Simulation summary

* carbon diselenide (CSe2) (space group P42/mnm), at 0.5 GPa, starting from the P42/mnm structure: rVV10 enthalpy relative to the Cmce structure 31.11 meV/atom